DFT results

[r2SCAN+rVV10] La8AsSe3S4 in R-3m: unit cell volume (hexagonal axes, Z = 3) = 1287 Å³
[DFT (r2SCAN)] silver antimony sulfide in Fdd2, orthorhombic: unit cell volume (Z = 8) = 709.4 Å³
[r2SCAN+D3(BJ)-ATM] Ag3Pt4Zn in I4/mmm: unit-cell volume (Z = 2) = 248.8 Å³
[DFT-PBE] Ni2InSb in P4/mmm, tetragonal: unit cell volume = 66.00 Å³, number of formula units Z = 1, volume per atom = 16.50 Å³
[r2SCAN+D4] Ta3MoS6 in P6322: volume of the unit cell = 351.2 Å³, number of formula units Z = 2, volume per atom = 17.56 Å³
[DFT (r2SCAN)] Ba2PtGa in Amm2, orthorhombic: unit-cell volume = 260.4 Å³, number of atoms in the cell = 8, volume per atom = 32.55 Å³
[PET-OMat-S (machine-learned potential)] rhombohedral KNbO3 in R3m: conventional cell volume (hexagonal axes) = 205.5 Å³, number of formula units Z = 3, volume per atom = 13.70 Å³
[DFT (r2SCAN)] TaNb5Sb6 in Cm, monoclinic: volume of the unit cell (Z = 2) = 510.1 Å³
[MACE-MPA-0 (machine-learned potential)] NiAl2 in Cmcm, orthorhombic: unit cell volume = 159.5 Å³, number of formula units Z = 4
[DFT (r2SCAN)] Li3AuO in Pm-3m, cubic: volume of the unit cell = 60.45 Å³, number of atoms in the cell = 5
[DFT-PBEsol] Ru4Zn2GaGe in P4/mmm: conventional cell volume (8 atoms) = 105.9 Å³
[r2SCAN+SOC] LiAg3ZrSe4 in P-43m, cubic: conventional cell volume (9 atoms) = 237.2 Å³
[hybrid DFT (HSE06)] K2Ba(O2)2 in C2/m, monoclinic: unit cell volume = 253.0 Å³, number of atoms in the cell = 14
[PET-OMat-S+D3(BJ) (machine-learned potential)] In2SeS in P63mc: unit cell volume = 444.8 Å³, number of formula units Z = 4
[vdW-DF-cx] thallium(I) nitrate in R3m, rhombohedral (remark: doubtful: it relaxed to a cell whose proportions differ from the given one's by over 8%): volume of the conventional unit cell (hexagonal axes) = 246.6 Å³, number of atoms in the cell = 15
[SevenNet-l3i5 (machine-learned potential)] SrTiSb in I4/mmm, tetragonal (remark: doubtful: it relaxed to a cell whose proportions differ from the given one's by over 8%): volume of the unit cell = 365.4 Å³, number of atoms in the cell = 12